Simulation summary

According to r²SCAN, HfCo2Au (P4/mmm) has a formation energy from the elements of -0.2 eV/atom. According to r²SCAN, Y₂ScZrP₄ (P2/m) has a formation energy from the elements of -1.7 eV/atom. At the r²SCAN level, Sr₂Mo₂O₅ (C2/c) shows a formation energy from the elements of -2.5 eV/atom. At the r2SCAN+SOC level, Fr₃CsPt₂H₄ (Amm2) shows a formation energy from the elements of -0.3 eV/atom. According to r²SCAN, CoNiPt₂ (P4/mmm) has a formation energy from the elements of -0.1 eV/atom. According to r2SCAN+rVV10, VMoCu₁₄ (Imm2) (remark: doubtful: it includes the strain energy of another functional's geometry) has a formation energy from the elements of 0.2 eV/atom. According to r²SCAN, LuNiB₄ (Pbam) has a formation energy from the elements of -0.6 eV/atom. At the r2SCAN+U level, Fe₃MoO₆ (R3) shows a formation energy from the elements of -1.7 eV/atom.